Computed values

formula	symmetry	system	method	remark	net magnetization [μB per atom]
Sr$_3$NiO$_4$	No. 47	-	r2SCAN+U	-	0.0
YAuSi	No. 194	-	r²SCAN	-	0.0
TaSbO4	C2/c	-	r²SCAN	-	0.0
Cs$_2$CuF$_4$	No. 139	-	PBEsol	-	0.1
LiAsO$_3$	No. 161	-	HSE06	-	0.0
Hf$_2$Mn$_3$Fe(10-10) slab	No. 194	8.3 Å film	r²SCAN	doubtful	1.3
MnAg3Se4	I-42m	spins alternating (110) planes	PBEsol	-	0.0
Pu2AsO2	P-3m1	-	r²SCAN	-	0.0